Calculated properties

formula & space group & theory & result \\
\hline
Zr2IrPd & P21/m & r²SCAN & interband contribution to ε_2 at 0.5 eV 65; interband contribution to ε_2 at 0.75 eV 45; interband contribution to ε_2 at 1 eV 35; interband contribution to ε_2 at 1.25 eV 30; interband contribution to ε_2 at 1.5 eV 24; interband contribution to ε_2 at 2 eV 19 \\
ZrCu2Ga2 & I4/mmm & r²SCAN & interband contribution to ε_2 at 3 eV 12; interband contribution to ε_2 at 5 eV 10 \\